| compound | symmetry | system | theory | κL,a [W m-1 K-1] | κph ∥ b [W m-1 K-1] | c-axis phonon thermal conductivity kph [W m-1 K-1] |
|---|---|---|---|---|---|---|
| Ag2BeGeSe4 | I-4, #82 | at a temperature of 300 K | r2SCAN meta-GGA | 0.88 | 0.88 | 0.63 |